compound, symmetry, functional, conventional cell volume [Å³], number of formula units Z
AuTi5, Cmmm, PBEsol, 197.5, 2